Hf2Se (C2/m) by r2SCAN+rVV10 → unit cell volume 518.9 Å³, number of formula units Z 8
Pt2Te2ClF3 (P1) by DFT-LDA → unit cell volume (8 atoms) 149.3 Å³, volume per atom 18.67 Å³
YIn2Sn (P4/mmm) by r2SCAN+rVV10 → unit cell volume (Z = 1) 98.60 Å³
In2TeSe (P-6m2) by HSE06+D3 → unit cell volume (8 atoms) 265.1 Å³
Sb2Pb2O7 (Fd-3m) by r2SCAN meta-GGA → unit cell volume (88 atoms) 1231 Å³
Na4AuIBrCl (P2/m) by rMS-RPBEl → unit cell volume 235.8 Å³, number of atoms in the cell 8, volume per atom 29.47 Å³
Ba2P7Br (P21/m) by r2SCAN meta-GGA → unit cell volume (Z = 2) 525.6 Å³, volume per atom 26.28 Å³
CdSn4SeTe4 (I4mm) by HISS → unit cell volume 606.5 Å³, number of formula units Z 2
MnFe3Pt12 (P4/mmm) by r2SCAN meta-GGA → unit cell volume (16 atoms) 235.7 Å³
K7O2BrCl2 (I4/mmm) by r2SCAN+rVV10 → unit cell volume (24 atoms) 672.7 Å³
LiAg2Cl3 (Cmc21) by r2SCAN meta-GGA → unit cell volume (24 atoms) 583.2 Å³
α-ZnCl2 by GGA-PBEsol (remark: doubtful) → unit cell volume (12 atoms) 311.1 Å³, volume per atom 25.93 Å³
RbKO (F-43m) by GGA-PBEsol → unit cell volume (12 atoms) 279.0 Å³
O3-LiVO2 by rev-vdW-DF2 → unit cell volume (hexagonal axes) 103.2 Å³, number of formula units Z 3
PbCu2(SeO3)2Br2 (Cmcm) by r2SCAN meta-GGA → unit cell volume (52 atoms) 929.2 Å³, volume per atom 17.87 Å³
Zr2NbC2 (C2/m) by r2SCAN meta-GGA → unit cell volume (20 atoms) 297.0 Å³